Within r2SCAN, PuPaS4 (space group No. 123) is found to have a magnetic moment on the protactinium atom of 0.18 μ_B, a magnetic moment on the plutonium atom of 4.69 μ_B and a magnetic moment on the sulfur atom of -0.05 μ_B. PaTh9O20 (space group No. 2) was studied in r2SCAN, where its magnetic moment on the protactinium atom equals 0.76 μ_B.